First-principles data

Ta2Mn (space group I4/mmm); r2SCAN; energy above hull: 18 meV/atom; cohesive energy: 6.45 eV/atom; states at Fermi level: 0.35 per eV per atom; unenhanced Sommerfeld coefficient: 2.49 mJ/(mol K²); density: 14.89 g/cm³; formation energy with spin-orbit coupling: -0.086 eV/atom
Mg2HfFe9 (space group R-3m, #166); r2SCAN; energy above hull: 143 meV/atom; cohesive energy: 4.24 eV/atom; states at Fermi level: 0.63 per eV per atom; unenhanced Sommerfeld coefficient: 17.9 mJ/(mol K²); density: 7.22 g/cm³; formation energy with spin-orbit coupling: 0.077 eV/atom
Ge3Si (space group R3m, #160); PBEsol; lowest optical phonon at the zone centre (negative if imaginary): 65.02 cm⁻¹; mean linear thermal expansion coefficient at 300 K: 5.524 10⁻⁶/K; thermal expansion coefficient across the c axis at 300 K: 5.420 10⁻⁶/K; thermal expansion coefficient along the c axis at 300 K: 5.730 10⁻⁶/K; mean Grüneisen parameter at 300 K: 0.730; heat capacity at constant pressure at 300 K: 89.80 J/(mol K)
NiCu4Au (space group C2/m, #12); r2SCAN; energy above hull: 40 meV/atom; cohesive energy: 3.93 eV/atom; states at Fermi level: 0.39 per eV per atom; unenhanced Sommerfeld coefficient: 5.52 mJ/(mol K²); density: 11.45 g/cm³; formation energy with spin-orbit coupling: 0.002 eV/atom
Sc8PtIn3 (space group P6_3mc, #186); r2SCAN; energy above hull: 0.0 meV/atom; cohesive energy: 4.38 eV/atom; states at Fermi level: 0.43 per eV per atom; unenhanced Sommerfeld coefficient: 12.2 mJ/(mol K²); density: 5.54 g/cm³; formation energy with spin-orbit coupling: -0.626 eV/atom
A15 V3Si; PBEsol+DMFT; electronic heat capacity coefficient γ: 24.672 mJ/(mol K²); vs lab value: Sommerfeld coefficient 52.8 mJ/(mol K²) (A15)
LaNi4Au (space group P-6m2); r2SCAN; energy above hull: 77 meV/atom; cohesive energy: 4.59 eV/atom; states at Fermi level: 0.77 per eV per atom; unenhanced Sommerfeld coefficient: 10.98 mJ/(mol K²); density: 10.16 g/cm³; formation energy with spin-orbit coupling: -0.275 eV/atom
BaMg2Sb2 (space group I4/mmm); r²SCAN+rVV10; isochoric heat capacity (50 K): 53.5 J/(mol K); isochoric heat capacity (100 K): 88.0 J/(mol K); isochoric heat capacity (200 K): 112.0 J/(mol K); isochoric heat capacity (298 K): 118.5 J/(mol K); isochoric heat capacity (600 K): 123.0 J/(mol K); isochoric heat capacity (1000 K): 124.0 J/(mol K)
Sr2PdGa3Al4 (space group P-4m2, #115); r2SCAN; energy above hull: 56 meV/atom; cohesive energy: 3.56 eV/atom; states at Fermi level: 0.31 per eV per atom; unenhanced Sommerfeld coefficient: 7.4 mJ/(mol K²); density: 4.80 g/cm³
Mg8Ag6In (space group R-3); r2SCAN; energy above hull: 80 meV/atom; cohesive energy: 2.33 eV/atom; states at Fermi level: 0.41 per eV per atom; unenhanced Sommerfeld coefficient: 14.5 mJ/(mol K²); density: 5.06 g/cm³
PdPtBi2O8 (space group P2/m, #10), -1% biaxial strain in the (100) plane; PBEsol+DMFT (remark: doubtful: the cells may differ in a second way, such as a distortion that only some of them made, so their differences needn't come from the stated change); electronic heat capacity coefficient γ: 10.06 mJ/(mol K²)
Mg3NbAu4 (space group P4/mmm, #123), -1% biaxial strain in the (001) plane; PBEsol+DMFT; electronic heat capacity coefficient γ: 7.968 mJ/(mol K²)
Rh4Sn3Sb (space group Pm, #6); r2SCAN; energy above hull: 1 meV/atom; cohesive energy: 4.78 eV/atom; states at Fermi level: 0.46 per eV per atom; unenhanced Sommerfeld coefficient: 8.64 mJ/(mol K²); density: 9.91 g/cm³; formation energy with spin-orbit coupling: -0.515 eV/atom
Mn2AlB2 MAB phase (space group Cmmm); PBEsol+DMFT; electronic heat capacity coefficient γ: 20.065 mJ/(mol K²)
Sr2Au4ZnIn3 (space group P-4m2, #115); r2SCAN; energy above hull: 42 meV/atom; cohesive energy: 3.17 eV/atom; states at Fermi level: 0.48 per eV per atom; unenhanced Sommerfeld coefficient: 11.3 mJ/(mol K²); density: 9.37 g/cm³; formation energy with spin-orbit coupling: -0.589 eV/atom
Ti2SiGe (space group Pmc2_1, #26), 1 + 1 superlattice; PBEsol+DMFT; electronic heat capacity coefficient γ: 2.516 mJ/(mol K²)